Calculated properties

Crystal & Space group & Theory & Remark & Result \\
\hline
Ba$_3$P$_4$Pd$_4$ & Pmmm, #47 & DFT-r2SCAN & - & volume of the unit cell (Z = 1) 238.4 Å³ \\
O$_{40}$S$_7$SeSn$_8$ & C2, #5 & r2SCANh & - & unit cell volume 1483 Å³; number of atoms in the cell 112; volume per atom 13.24 Å³ \\
BiCa$_2$O$_6$Sb & R$\bar{3}$, #148 & DFT-r2SCAN & - & conventional cell volume (hexagonal axes) 422.3 Å³; number of formula units Z 3 \\
Cu$_3$HfNaSe$_4$ & P$\bar{4}$3m, #215 & MACE-MPA-0 (machine-learned potential) & - & cell volume (Z = 1) 218.0 Å³; volume per atom 24.23 Å³ \\
Ge$_4$La$_3$Si$_2$ & C2/m, #12 & DFT-r2SCAN & - & unit-cell volume (Z = 2) 419.9 Å³ \\
InScTe$_3$ & Cm, #8 & PBE+D3(BJ) & - & conventional cell volume 298.2 Å³; number of formula units Z 2 \\
ThP2 & Pnma & DFT-PBEsol & - & unit-cell volume (12 atoms) 252.7 Å³; volume per atom 21.06 Å³ \\
Ge$_2$SbScTe$_5$ & P3m1, #156 & rev-vdW-DF2 & - & cell volume (9 atoms) 262.4 Å³; volume per atom 29.16 Å³ \\
Ge$_2$Sn & I4/mmm, #139 & GFN1-xTB (tight binding) & - & conventional cell volume (6 atoms) 106.6 Å³ \\
CuSb$_3$Ta$_2$ & P$\bar{4}$m2, #115 & optB88-vdW & - & volume of the conventional unit cell (Z = 1) 122.3 Å³; volume per atom 20.39 Å³ \\
PbSiGe6 & I-4 & optB86b-vdW & - & conventional cell volume (Z = 2) 405.4 Å³; volume per atom 25.33 Å³ \\
C$_{12}$H$_{10}$P$_2$Te$_2$ & P1, #1 & rVV10 & - & cell volume (Z = 1) 342.1 Å³; volume per atom 13.16 Å³ \\
CaO$_6$PbTi$_2$ & Pm, #6 & r2SCAN+rVV10 & - & unit cell volume (20 atoms) 233.6 Å³ \\
BiGa$_2$In$_6$ & C2/m, #12 & DFT-PBEsol & - & volume of the unit cell (Z = 2) 444.5 Å³ \\
Mn2NdSi2 & I4/mmm & DFT-r2SCAN & - & volume of the conventional unit cell 178.2 Å³; number of formula units Z 2 \\
CeEr$_3$S$_6$ & P2$_1$/m, #11 & DFT-r2SCAN & - & cell volume V 465.2 Å³; number of formula units Z 2; volume per atom 23.26 Å³ \\
NbS$_4$W & P$\bar{6}$m2, #187 & PBE+D3(BJ) & - & conventional cell volume 107.9 Å³; number of formula units Z 1 \\
CdHgSe2 & I-42d & DFT-PBEsol & - & cell volume (16 atoms) 455.6 Å³; volume per atom 28.48 Å³ \\
As$_2$Ba$_2$Mg$_3$Si & P6$_3$/mmc, #194 & r2SCAN+rVV10 & - & unit cell volume (Z = 2) 449.9 Å³; volume per atom 28.12 Å³ \\
Ta2O5 & Cmmm & DFT-PBEsol & - & unit cell volume 193.7 Å³; number of formula units Z 2 \\
Al$_3$B$_3$N$_5$P & Amm2, #38 & DFT-r2SCAN & - & conventional cell volume 263.2 Å³; number of atoms in the cell 24 \\
Ge$_2$Mg$_4$NiZn & P$\bar{3}$m1, #164 & DFT-PBE & - & cell volume V (16 atoms) 304.5 Å³ \\
SSe$_2$TeZn$_4$ & R3m, #160 & SevenNet-l3i5 (machine-learned potential) & doubtful: this method may have relaxed the cell to another structure than the given one & conventional cell volume (hexagonal axes) 539.4 Å³; number of formula units Z 3 \\
rhombohedral silver antimony telluride & - & DFT-r2SCAN & - & unit cell volume (hexagonal axes, 12 atoms) 340.2 Å³ \\
Br$_6$GaK$_2$Tl & Fm$\bar{3}$m, #225 & DFT-PBE & - & cell volume V 1500 Å³; number of formula units Z 4 \\
LiSTl & P3m1, #156 & MS1 & - & volume of the conventional unit cell (Z = 1) 73.35 Å³; volume per atom 24.45 Å³ \\
B$_3$BeIr & Pmn2$_1$, #31 & DFT-r2SCAN & - & cell volume 82.80 Å³; number of formula units Z 2 \\
Ga$_4$MgO$_8$Zn & F$\bar{4}$3m, #216 & DFT-PBEsol & - & volume of the unit cell 591.0 Å³; number of formula units Z 4 \\
B$_2$NP & Pmc2$_1$, #26 & DFT-PBEsol & - & unit cell volume 68.64 Å³; number of formula units Z 2 \\
Ba$_2$F$_2$Hg$_2$Te$_3$ & I$\bar{4}$m2, #119 & DFT-r2SCAN & - & volume of the unit cell (18 atoms) 540.2 Å³ \\
AcAgSn & P6$_3$/mmc, #194 & DFT-r2SCAN & - & unit-cell volume (Z = 2) 177.1 Å³; volume per atom 29.52 Å³ \\
AuCo$_2$Hf$_3$ & P4/mmm, #123 & DFT-r2SCAN & - & volume of the conventional unit cell (6 atoms) 102.5 Å³; volume per atom 17.08 Å³ \\